DFT results

[PBE0] Ba1 Lu2 O4 (Pnma, No. 62): unit cell volume (Z = 4) = 416.9 Å³
[DFT (r2SCAN)] Br1 Eu2 H3 (P-3m1, No. 164): unit cell volume = 101.1 Å³, number of atoms in the cell = 6
[DFT (PBEsol)] I6 Rb1 Sr2 Tl1 (R3, No. 146): unit cell volume (hexagonal axes, Z = 3) = 1410 Å³
[DFT (r2SCAN)] C1 Sc2 Se1 (R3m, No. 160): unit cell volume (hexagonal axes) = 256.1 Å³, number of atoms in the cell = 12, volume per atom = 21.34 Å³
[DFT (r2SCAN)] potassium aurate (KAuO2) (Cmce, No. 64): unit cell volume = 527.4 Å³, number of formula units Z = 8
[DFT (r2SCAN)] CaCdGeP2 (P63mc): unit cell volume (10 atoms) = 233.3 Å³, volume per atom = 23.33 Å³
[rigid-ion Morse (force field)] silica (SiO2) (Pna21, No. 33) (remark: doubtful): unit cell volume (Z = 4) = 181.5 Å³
[r2SCAN+rVV10] Hf1 O4 Sn1 (I41/a, No. 88): unit cell volume (24 atoms) = 269.3 Å³
[DFT (PBEsol)] Ge5 N8 Si1 (Pm, No. 6): unit cell volume = 168.3 Å³, number of formula units Z = 1
[DFT (LDA)] MgZnTe2 (P-4m2): unit cell volume = 120.4 Å³, number of atoms in the cell = 4, volume per atom = 30.10 Å³
[r2SCAN+rVV10] AgCuZnGeTe4 (I-4): unit cell volume = 453.8 Å³, number of atoms in the cell = 16
[DFT (r2SCAN)] Ca2 Cu3 Ga4 Pt1 (P-4m2, No. 115): unit cell volume = 176.4 Å³, number of formula units Z = 1
[hybrid DFT (HSE06)] La6InPb2 (P-62m): unit cell volume (9 atoms) = 310.9 Å³, volume per atom = 34.55 Å³
[DFT (r2SCAN)] Au3 Mn1 Ti4 (P4/mmm, No. 123): unit cell volume (8 atoms) = 127.9 Å³
[PBE+D3(BJ)] 1T-tantalum disulfide: unit cell volume = 55.43 Å³, number of formula units Z = 1
[r2SCAN+rVV10] gallium(III) telluride (Ga2Te3) (C2/m, No. 12): unit cell volume (20 atoms) = 630.0 Å³, volume per atom = 31.50 Å³
[HSEsol] Li2Zr3Pt2AuIn3 (I-4m2): unit cell volume = 398.9 Å³, number of formula units Z = 2, volume per atom = 18.13 Å³
[DFT (PBEsol)] Pb1 Se4 Sn3 (Cmmm, No. 65): unit cell volume (Z = 2) = 428.5 Å³
[BLYP+SOC] In1 Li1 Pd1 Ti1 (F-43m, No. 216): unit cell volume (Z = 4) = 270.9 Å³
[DFT (PBEsol)] C1 Hf1 N2 Ti2 (I4mm, No. 107): unit cell volume (12 atoms) = 123.9 Å³
[PET-OMAD-S (machine-learned potential)] Ni2 Sc1 Si2 (Fmmm, No. 69): unit cell volume (Z = 4) = 271.1 Å³
[DFT (r2SCAN)] magnesium oxide (MgO) (I4/m, No. 87): unit cell volume (16 atoms) = 223.9 Å³
[DFT (PBEsol)] Co3 Cu1 (Pmmn, No. 59): unit cell volume = 85.03 Å³, number of atoms in the cell = 8
[DFT (r2SCAN)] Ni2 P2 Sm1 (Fmmm, No. 69): unit cell volume = 290.9 Å³, number of formula units Z = 4
[rVV10] Se1 Ta2 (P4/nmm, No. 129): unit cell volume = 118.5 Å³, number of formula units Z = 2
[WC] NiAs2O6 (P-31m): unit cell volume (Z = 1) = 88.63 Å³
[DFT (PBEsol)] NbV2CrN4 (Cmmm): unit cell volume = 144.4 Å³, number of atoms in the cell = 16
[sX-LDA] Li2 Pb1 Ra1 Se4 (I-42m, No. 121): unit cell volume (Z = 2) = 432.7 Å³
[DFT (r2SCAN)] Ir2 Mg1 Sb2 Sc2 (R-3m, No. 166): unit cell volume (hexagonal axes, Z = 3) = 474.0 Å³
[r2SCAN+SOC] AuAlSeS (Cm): unit cell volume = 504.9 Å³, number of atoms in the cell = 24
[HISS+SOC] Pd1 Te5 (P2/m, No. 10): unit cell volume = 176.4 Å³, number of atoms in the cell = 6
[DFT (r2SCAN)] Ba2BeH6 (I-42m): unit cell volume = 296.8 Å³, number of atoms in the cell = 18, volume per atom = 16.49 Å³